DFT results

Compound; Functional; Valence offset (film less substrate) [eV]; Conduction offset (film less substrate) [eV]
I41/amd TiO2(112) on I-42d CuBSe2(101); r2SCAN+rVV10 with HSE06 band edges; -3.02; -1.77
Ag2ZnSnS4(001)/TiO2(112) [I41/amd] heterointerface; r2SCAN+rVV10 with HSE06 band edges; 2.87; 0.60
Pnma Ca3SiO(100) on Fm-3m CaF2(110); r2SCAN+rVV10 with HSE06 band edges; 7.71; -1.23
hexagonal Si3N4(10-10)/RbLaO2(10-14) heterointerface, coincidence cell 2; r2SCAN+rVV10 with HSE06 band edges; 0.998; 2.04